First-principles data

CsO4Pd2Rb [Amm2] was studied in r²SCAN, where its spin polarisation of current equals -100 %.

Within r2SCAN+U, CaFe2LaO6 [P21/m] is found to have a spin polarisation of current of 100 %.

Within r2SCAN+rVV10, I8Pu3Rb [R-3m] is found to have a spin polarisation of current of 100 %.

Within r2SCAN+U, Cu2O24P6Ti3V [P1] is found to have a spin polarisation of current of 100 %.

monoclinic Nd4Ni3O10 [P21/c] was studied in r2SCAN+U, where its spin polarisation of current equals 100 %.